DFT results

According to DFT-r2SCAN, La2Au4Al3 (space group Cmce) has a hyperbolic window width of 0.00 eV and an absorptive part ε2 of the interband dielectric function averaged from 800 to 2500 nm of 55.

At the r²SCAN+U level, Sr2LaCoO5 (space group Pna2_1) shows a net spin moment of 0.00 μB/atom.

According to r²SCAN+rVV10, Zr2Se3S3 (space group Pm) (at 600 K) has a grain-interior phonon thermal conductivity parallel to a at 100 nm grain size of 2.4 W m-1 K-1, an intragranular κ_lat along the b axis (grain size 100 nm) of 5.2 W m-1 K-1 and a single-grain lattice thermal conductivity κl (c axis, 100 nm grain) of 0.39 W m-1 K-1.

According to DFT-r2SCAN, Pr2Mn2O3Se2 (space group I4/mmm) has a wavenumber shift per unit pressure of the highest-lying mode of 3.1 cm-1/GPa, a γi of the highest-frequency mode of 0.53, a lowest mode gamma of vibrations at 50 cm-1 or higher of -1.32 and a bulk modulus of 79 GPa.

According to DFT-HSE06, LaCuGe (space group P-6m2) (+0.75% biaxial strain in the (0001) plane) has an atomic volume of 22.4 A^3/atom.

At the r²SCAN+rVV10 level, C4H12CoN2O6S2 (space group P2_1/c) shows a per-atom electron population of the occupied N(2p) states of 3.9, an occupied N 2p band center relative to the valence band maximum of -5.85 eV, a per-atom electron population of the occupied H(1s) states of 0.6, an occupied H 1s band center relative to the valence band maximum of -6.22 eV, a per-atom electron population of the occupied Co(3d) states of 7.2 and an occupied Co 3d band center relative to the valence band maximum of -1.79 eV.

At the DFT-HSE06 level, F incorporated on the O sublattice in BaPd(PO4)2 (space group C2/m) (4i site at (0.32, 0, 0.88)) (remark: further charges may be stable) shows a transition level ε(+1/0) measured from the VBM of 1.62 eV and a transition level ε(+1/0) measured down from the CBM of 0.98 eV.

According to HSE06+SOC, CB electrons in CaLaBiTe (space group R3m) has a peak thermoelectric power factor per relaxation time at 300 K of 9.9 ×10¹⁰ W/(m K² s), a peak thermoelectric power factor per relaxation time at 600 K of 26 ×10¹⁰ W/(m K² s) and a peak thermoelectric power factor per relaxation time at 900 K of 46 ×10¹⁰ W/(m K² s).

At the DFT-r2SCAN level, double perovskite Ba2LuRuO6 shows an electric field gradient Vzz at Ba of 0.177 ×10²¹ V/m², a quadrupole asymmetry parameter for barium of 0.00, a size of the Ba NMR quadrupolar coupling CQ of 1.01 MHz, a highest zero-field quadrupole resonance frequency of the Ba nuclei of 0.506 MHz, an electric field gradient Vzz at Lu of -0.048 ×10²¹ V/m² and a quadrupole asymmetry parameter for lutetium of 0.00.

According to r²SCAN+DMFT at 600 K with a fixed double counting, Sc2Re2B2C (space group C2/m) (double counting: fixed, bands: r2scan, kelvin: 600) has a magnetic-ion share of the DMFT DOS at the gap edge where that share is smaller (0 if gapless or if a wide band sets the gap) of 0.00 %.

At the r²SCAN+rVV10 level, BaSrCa2Te4 (space group P2/m) shows a vibrational free energy at 50 K of 19 meV atom⁻¹, a vibrational free energy at 100 K of 12 meV atom⁻¹, a vibrational free energy at 200 K of -16 meV atom⁻¹, a vibrational free energy at 298 K of -57 meV atom⁻¹, a vibrational free energy at 600 K of -224 meV atom⁻¹ and a vibrational free energy at 1000 K of -505 meV atom⁻¹.

According to DFT-PBEsol, MgCdSn2P2As2 (space group P1) (-1.5% uniaxial strain along [100]) has a minimum optical phonon frequency ω_min at the Γ point (imaginary modes negative) of 54.07 cm-1.

At the DFT-r2SCAN level, LiRh2Ge (space group Fm-3m) shows a density of states at the Fermi level of 0.25 per eV per atom.

According to DFT-r2SCAN, MgV2Ir3 (space group P4/mmm) has a B0 of 214 GPa.

At the DFT-r2SCAN level, YSc2Au4Zn (space group R-3m) (remark: metallic, and in good metals electrons carry most of the heat) shows a vl of 3.34 km s⁻¹ and a κL,min of 0.47 W m-1 K-1.

According to TASK, Si8H3Br3 (space group P6_3) has a TASK-calculated energy separation between the lowest direct gap and the fundamental gap of 0.08 eV.

At the DFT-r2SCAN level, Zr3O3N2 (space group Cmcm) shows a formation energy per atom of -2.91 eV atom⁻¹.

At the DFT-r2SCAN level, Ca5In2 (space group R-3m) shows an electric field gradient Vzz at In of 0.27 ×10²¹ V/m², a quadrupole asymmetry parameter for indium of 0.00, a size of the In NMR quadrupolar coupling CQ of 5.11 MHz and a highest zero-field quadrupole resonance frequency of the In nuclei of 0.852 MHz.

According to DFT-r2SCAN, MgRhGa (space group P-6m2) has a shortest Rh–Ga bond length of 2.45 Å and a shortest Mg–Rh bond length of 2.88 Å.

According to DFT-r2SCAN, Li2PbGeSe4 (space group Cm) has a hull distance of 0.0 meV atom⁻¹, a cohesive energy (E_coh) of 3.35 eV atom⁻¹, a mass per unit volume of 5.19 g/cm^3 and an energy of formation including the spin-orbit interaction of -0.822 eV atom⁻¹.

At the r²SCAN+rVV10 level, Bi2MgTe4 (space group R-3m) shows a hull distance of 12 meV atom⁻¹, a cohesive energy (E_coh) of 2.89 eV atom⁻¹, a mass per unit volume of 6.86 g/cm^3 and an energy of formation including the spin-orbit interaction of -0.413 eV atom⁻¹.

According to DFT-r2SCAN, Ca2Pt8Si (space group Amm2) has a worst-axis ρ0λ of 27.1 ×10⁻¹⁶ Ω m².

At the DFT-r2SCAN level, NbVW6 (space group P4/mmm) shows a calculated energy band gap of 0.00 eV.

At the TPSSh level, Al8N4AsP3 (space group Cm) (uniaxial strain ε = +1.5% along [010]) shows a calculated Eg^dir of 0.712 eV.